Mg2GeO4 [Fd-3m], temperature: 300 by Boltzmann equation in r2SCAN -> direction-averaged lattice contribution to the thermal conductivity at 300 K from Boltzmann transport theory at the r2SCAN level 34.52 W/m·K, r2SCAN phonon thermal conductivity κph in the direction of poorest heat conduction at 300 K 34.5 W/m·K, ratio of maximum to minimum directional lattice thermal conductivity at 300 K from the Boltzmann transport equation with the r2SCAN functional 1.00, mean phonon Γ/ω at 300 K (r2SCAN BTE) 0.76 %, ratio of coherence conductivity κc to total lattice thermal conductivity κL at 300 K (BTE with the r2SCAN functional) 1.97 %
RbK₂PuBr₆ [P2₁/c] by HSE06 hybrid DFT -> computed bandgap energy 3.60 eV
Nb₂ReZn [P4/mmm] by MS0 -> near-Fermi-level density of states (DOS, window half-width ≈ 0.2 eV) 0.642 states/eV per atom, average Fermi velocity 3.912 10⁵ m/s
MnPd₃O₈ [R3̄m], temp. 600 K by r2SCAN meta-GGA -> cubic anharmonicity of the forces at classical thermal amplitudes as a percentage of the harmonic term 18, 4ph percentage of the scattering rate of heat-carrying modes 6, coherences' conductivity κC as a percentage of total lattice thermal conductivity 2
C₁₈H₃₂CdN₆O₈ [C2] by r2SCAN+rVV10 -> electron effective mass 7.70 m_0
Ag2In2GeS6 [Cc] by r2SCAN meta-GGA -> mean onsite force constant of the silver atoms 34 N/m, mean onsite force constant of the indium atoms 148 N/m, mean onsite force constant of the germanium atoms 286 N/m, mean onsite force constant of the sulfur atoms 134 N/m
YThIr₂ [Fm3̄m] by r2SCAN meta-GGA -> computed bandgap energy 0.00 eV
Ga₂AlBN₄ [P3m1] by HSE06 hybrid DFT -> computed bandgap energy 4.28 eV
Y₄Rh₂Pt [R3̄m] by r2SCAN meta-GGA -> average Bader charge of Y 1.57 e, average Bader charge of Rh -2.17 e, average Bader charge of Pt -1.93 e
Ti₄ZnN₂ [Cmcm] by r2SCAN meta-GGA -> ρλ along the worst axis 46.2 ×10⁻¹⁶ Ω m²
BaAlBO3F2 [P63/m] by r2SCAN+D4 -> formation energy per atom -3.48 eV/atom
Ag₂VF₇ [C2/c] by HSE06 hybrid DFT -> computed direct gap Eg^dir 1.27 eV, computed band gap including spin-orbit coupling 1.24 eV
NaAgS [F4̄3m] by GGA-PBEsol (remark: doubtful: the gap is so narrow that the bands may be inverted) -> electron effective mass 0.06 m_0
BaCaAuSb [F4̄3m] by GGA-PBEsol -> harmonic average of the effective mass of holes over crystal directions 0.225 m_0, shear modulus (VRH average) 15.06 GPa, E_VRH 40.42 GPa, second-order elastic constant C11 79.65 GPa, second-order elastic constant C12 24.30 GPa
CaYGaGeO₆ [Pm] by r2SCAN+rVV10 -> formation energy per atom -2.82 eV/atom
ZrTe₂Br₂ [C2/m] by r2SCAN+rVV10 -> convex hull distance ΔE_hull 30 meV/atom, cohesive energy per atom 3.89 eV/atom, density 5.45 g/cc, energy of formation including the spin-orbit interaction -1.094 eV/atom
C₁₄H₁₈Cl₂N₂O₂ [P1̄] by r2SCAN+rVV10 -> me* (DOS) 3.2 m_0, conduction band effective density of states Nc at 300 K 1.4e+20 cm⁻³, energy separation to the next conduction band 0.54 eV, mh* 6.1 m_0, valence-band density-of-states effective mass 6.4 m_0, valence-band effective DOS at 300 K 4e+20 cm⁻³
Rb₃Pb₂USe₆ [C2/m] by r2SCAN+rVV10 -> U 5f PDOS per atom integrated over occupied states 2.8, occupied U 5f band centre relative to the VBM -0.67 eV, Se 4p PDOS per atom integrated over occupied states 4.7, occupied Se 4p band centre relative to the VBM -1.60 eV
C₁₄H₁₄ClNO₄ [Cc] by r2SCAN+rVV10 -> N 2p PDOS per atom integrated over occupied states 3.5, occupied N 2p band centre relative to the VBM -5.70 eV, Cl 3p PDOS per atom integrated over occupied states 5.1, occupied Cl 3p band centre relative to the VBM -3.54 eV
Y₃Cu₂AuTe₆ [P31m] by r2SCAN meta-GGA -> formation energy per atom -1.04 eV/atom
BaSeF₆ [R3̄m], p-type carriers by r2SCAN + spin-orbit coupling -> maximum power factor divided by relaxation time at 300 K 16 ×10¹⁰ W/(m K² s), maximum power factor divided by relaxation time at 600 K 31 ×10¹⁰ W/(m K² s), maximum power factor divided by relaxation time at 900 K 34 ×10¹⁰ W/(m K² s)
CsLiF₂ [C2/c] by r2SCAN meta-GGA -> single-axis rms displacement u_rms (Cs, 0 K) 0.048 Å, single-axis rms displacement u_rms (Li, 0 K) 0.081 Å, single-axis rms displacement u_rms (F, 0 K) 0.076 Å
Ni₃RhPt₃ [R3̄] by r2SCAN meta-GGA -> Ni-projected spin moment magnitude from a calculation with spin-orbit coupling 0.96 μ_B, Rh-projected spin moment magnitude from a calculation with spin-orbit coupling 0.89 μ_B, Pt-projected spin moment magnitude from a calculation with spin-orbit coupling 0.35 μ_B, net spin moment μS from a spin-orbit calculation 4.54 μB per formula unit
BaCu2Al3 [P6/mmm] by r2SCAN meta-GGA -> ε2^inter(3 eV) 12, ε2^inter(5 eV) 6.6
Al₃O₃N [R3̄m], N on the O site by r2SCAN with HSE06 band edges -> 0–0 transition energy for electron capture starting from charge state 0 4.09 eV, average phonon energy ⟨ħω⟩ for electron trapping at a defect of charge 0 80 meV, photoluminescence peak energy for radiative recombination of a conduction-band electron with the defect in charge state 0 3.11 eV
CrNi₃Sb₄ [P3̄m1], recoil-free γ-ray resonance absorption by antimony-121 by r2SCAN meta-GGA -> ⟨δ⟩ relative to InSb 0.53 mm/s
NbRh₅In₄ [P4/mmm] by r2SCAN meta-GGA -> ρλ along the worst axis 14.4 ×10⁻¹⁶ Ω m²
Ni₃Rh₄Ir₂ [C2/m] by r2SCAN meta-GGA -> magnetic moment 0.44 Bohr magnetons per atom
Ga₂O₃(011̄2) (R3̄c) on top of ZrO₂(100) (Pca2₁) by r2SCAN+rVV10 with HSE06 band edges -> valence-band offset (Ga₂O₃ minus ZrO₂) 0.468 eV, conduction-band offset (Ga₂O₃ minus ZrO₂) -0.398 eV; vs experiment: the interface of ZrO2 with Ga2O3: valence band offset 0.3 eV (ZrO2's edge is the higher, single crystal, ZrO2 by ALD, XPS Kraut method); the interface of ZrO2 with Ga2O3 (β): conduction band offset 1.2 eV (in size, (-201) face, ZrO2 by ALD)
Ca₂ZnSn [P2₁/m] by r2SCAN meta-GGA -> reflectivity (450 nm) 53 %, reflectivity (550 nm) 58 %, reflectivity (633 nm) 61 %, reflectivity (650 nm) 62 %
MnV₅O₁₂ [C2] by r2SCAN+U -> valence-band effective DOS at 300 K 6.3e+19 cm⁻³, energy separation to the next valence band of the same spin 0.15 eV, energy separation between the spin-up and spin-down valence-band maxima 2.91 eV
La₄SiTe₂Se [P2/m] by r2SCAN+rVV10 -> La 5d PDOS per atom integrated over occupied states 2.1, occupied La 5d band centre relative to EF -2.76 eV, La 4f PDOS per atom integrated over occupied states 0.2, occupied La 4f band centre relative to EF -2.08 eV, Si 3p PDOS per atom integrated over occupied states 3.0, occupied Si 3p band centre relative to EF -1.49 eV